DFT results

Crystal  Space group  Method  Remark  Total spin moment per formula unit [μB]
MnO  P63mc  LDA  not the ground state  4.90
CuNiRh  P3m1  PBEsol+SOC  -  1.12
LaTl2P2S7  C2/m  r2SCAN+rVV10  -  0.00
ZnBa2Se3  Pnma  r2SCAN  -  0.00
CuPr3Si3  Imm2  r2SCAN+rVV10  4f moments left out; the magnetic order is undecided  0.00
beryllium polyphosphate (BeP2O6)  P2_1/c  r2SCAN  -  0.00
CoLaSiP  P4/nmm  PBEsol  -  0.33
Rh6MgY4Ge6  Im-3m  r2SCAN  -  0.00
Al2AgCo2  C2/m  HSEsol  another spin order may be lower  3.64
TlVO2F2  P21  r2SCAN  -  0.00
Ni2MoFe2  C2/m  PBE  another spin order may be lower  5.22
PtBiO4  P2  r2SCAN+rVV10  the magnetic order is undecided  0.00
Nb2Te  P4/nmm  rev-vdW-DF2  -  0.00
Au3Rh2  I4/mmm  r2SCAN  doubtful: two programs disagree under PBEsol; another spin order may be lower  1.95
La4SiTe3  Pm-3m  r2SCAN+rVV10  -  0.00
InCo6Y12  Im-3  PBE  -  0.00
TbBS3  Pna2_1  r2SCAN  4f moments left out  0.00
Fe4Co3Ni  R-3m  r2SCAN  -  17.27
ullmannite-type IrBiSe  -  r2SCAN+D4  -  0.00
InCoY2C  P4/mmm  r2SCAN  -  0.00
Al12FeMn  Amm2  PBE  -  0.00
VMg4O5  I4/m  r2SCAN  not the ground state  3.0
ReZnBa2O6  Fm-3m  MS2  -  1.00
Mo2CrTi3N6  P-6  PBEsol  -  0.43
BiPbPd  P2_13  r2SCAN+rVV10  -  0.00
RuMn  P-6m2  r2SCAN  -  0.00
BaPtP  P63/mmc  r2SCAN  -  0.00
Mg6AuCd6Sn12P23  P1  HSEsol  -  0.00
Tl3AuPd4Se2  I4/mmm  r2SCAN+rVV10  -  0.00
Ga6RuY2  Fm-3m  PBE  -  0.00
PbPd2Dy  Fm-3m  HISS  other calculations of this phase find no net moment  5.01
SrGaSbO  P63mc  r2SCAN  -  0.00